Nb5Zn in Cmmm, no. 65
functional: r2SCAN
cell volume V (Z = 2): 208.2 Å³
volume per atom: 17.35 Å³

Rh2NiCu2 in Immm, no. 71
functional: PBEsol
cell volume V: 121.7 Å³
number of formula units Z: 2

MgTiF6 in R-3, no. 148
functional: r2SCAN
cell volume V (hexagonal axes, 24 atoms): 316.6 Å³

rutile MgF2 in P42/mnm
functional: MACE-MPA-0 (a learned potential that was trained on PBE), at its own relaxed structure and not DFT's
cell volume V: 68.52 Å³
number of formula units Z: 2
volume per atom: 11.42 Å³

NiAuZn2 in P4/mmm, no. 123
functional: MACE-MPA-0 (machine-learned potential)
cell volume V (4 atoms): 56.47 Å³
volume per atom: 14.12 Å³

Mg2ZnCoF8 in P-1, no. 2
functional: SevenNet-0 (machine-learned potential)
cell volume V: 141.0 Å³
number of formula units Z: 1
volume per atom: 11.75 Å³

HgPb2I3Cl in Cm, no. 8
functional: HSE06
remark: doubtful: it relaxed to a cell whose proportions differ from the given one's by over 8%
cell volume V: 762.1 Å³
number of atoms in the cell: 14

Pb4S3Se in Pmm2
functional: rev-vdW-DF2
cell volume V: 214.0 Å³
number of atoms in the cell: 8
volume per atom: 26.75 Å³

TaNi3Al2 in P4/mmm, no. 123
functional: r2SCAN
cell volume V: 74.83 Å³
number of formula units Z: 1

scheelite SrWO4 in I4_1/a, no. 88
functional: LAK
cell volume V: 358.3 Å³
number of formula units Z: 4

CdZn3O4 in Cm, no. 8
functional: PET-OMAD-S (machine-learned potential)
cell volume V: 204.8 Å³
number of formula units Z: 2

W
functional: r2SCAN
cell volume V: 31.94 Å³
number of atoms in the cell: 2

CaLaPdAu in F-43m, no. 216
functional: SevenNet-0 (machine-learned potential)
cell volume V: 397.7 Å³
number of formula units Z: 4

Co3IrGe4 in C2/m, no. 12
functional: SevenNet-0 (machine-learned potential)
cell volume V (Z = 2): 223.5 Å³

CaSnPbTe3 in Imm2, no. 44
functional: r2SCAN
cell volume V (Z = 2): 401.9 Å³
volume per atom: 33.49 Å³

Rh2Ga2Ge in P-3m1, no. 164
functional: PBEsol
cell volume V: 76.91 Å³
number of formula units Z: 1

Tl3PrS3 in P2_1/m, no. 11
functional: r²SCAN+rVV10
cell volume V (14 atoms): 424.2 Å³

CaMgSe2 in Amm2
functional: r2SCAN
cell volume V: 675.9 Å³
number of atoms in the cell: 24

TiNb8C6As4 in P2/m
functional: r2SCAN
cell volume V: 265.8 Å³
number of formula units Z: 1

CoCu6 in R-3m
functional: r2SCAN
cell volume V (hexagonal axes, 21 atoms): 238.9 Å³
volume per atom: 11.37 Å³

Hf5Ti2B2 in Cmmm
functional: r2SCAN
cell volume V: 308.0 Å³
number of formula units Z: 2
volume per atom: 17.11 Å³

CdLaYAl in F-43m
functional: MS1
cell volume V: 431.6 Å³
number of atoms in the cell: 16

Ni5Ag3 in Cmmm
functional: HSE06
remark: doubtful
cell volume V: 228.9 Å³
number of formula units Z: 2

Hg3Te2S in Imm2
functional: r²SCAN+rVV10
cell volume V: 377.3 Å³
number of formula units Z: 2

In13Ga14Sn2P27 in Pm, no. 6
functional: r²SCANh
cell volume V (56 atoms): 1292 Å³

ordered In0.2Ga0.8P in R3m, no. 160
functional: PBEsol
cell volume V (hexagonal axes, 30 atoms): 633.8 Å³
volume per atom: 21.13 Å³

SrTiO3 in R3m
functional: PBEsol
cell volume V (hexagonal axes): 177.7 Å³
number of atoms in the cell: 15
volume per atom: 11.85 Å³

YZnAsO in P4/nmm, no. 129
functional: r²SCAN+rVV10
cell volume V (Z = 2): 135.8 Å³

MgAgSb in F-43m, no. 216
functional: r2SCAN
cell volume V (Z = 4): 276.1 Å³

Hf2CSn MAX phase in P63/mmc
functional: r2SCAN
cell volume V (8 atoms): 138.6 Å³
volume per atom: 17.32 Å³

Y3ThN4 in Pm-3m, no. 221
functional: r2SCAN
cell volume V (Z = 1): 123.3 Å³

Fe3Si in Fm-3m
functional: BEEF-vdW
cell volume V (16 atoms): 177.8 Å³